DFT (r2SCAN) predicts that Y2PdZn3Ga4 (space group P-4m2, tetragonal) has a states at the Fermi level of 0.36 per eV per atom.
DFT (LDA) gives the Pb3Se2Te(110) surface (space group P2/m, monoclinic) (d_slab = 7.6 Å) a surface electron affinity of 4.18 eV.
DFT (r2SCAN) gives CuRhF6 (space group P-31c, trigonal) an elastic constant (C11) of 109 GPa, an elastic constant (C12) of 41.6 GPa, an elastic constant (C13) of 58.9 GPa, an elastic constant (C33) of 138 GPa, an elastic constant (C44) of 58.3 GPa and an elastic constant (C15) of 4.0 GPa.
DFT (r2SCAN) gives BaCaCoN2 (space group C2/m, monoclinic) a shear modulus of 24.9 GPa, a Young's modulus of 65.3 GPa, a Poisson ratio of 0.31, a density of 4.60 g/cm³, a hydrostatic bulk modulus of 56.1 GPa and a universal anisotropy index of 0.89.
r2SCAN+rVV10 predicts that Rb2SnAsH (space group P2_1/m, monoclinic) has a mean Bader basin volume (Rb) of 30.9 Å³, a mean Bader basin volume (Sn) of 36.9 Å³, a mean Bader basin volume (As) of 43.5 Å³ and a mean Bader basin volume (H) of 12.6 Å³.
r2SCAN and HSE06 gives Gd3MgAlS7 (space group P6_3, hexagonal) an electronic permittivity of 5.95, an ionic permittivity of 9.30, a refractive index of 2.44, a birefringence of 0.009, a reflectance below the gap of 0.175 and an electronic polarisability of 38.0 Å³ per formula unit.
PET-OMAD-S (machine-learned potential) predicts that rhombohedral BaTiO3 (+2.4% biaxial (0001) strain at constant perpendicular cell length) has an energy relative to the unstrained cell of 13.38 meV/atom and a mean in-plane stress, positive in tension of 6.553 GPa.
DFT (r2SCAN) gives Sc5PS4 (space group Immm) an adsorption energy of O by r2SCAN of -1.03 eV.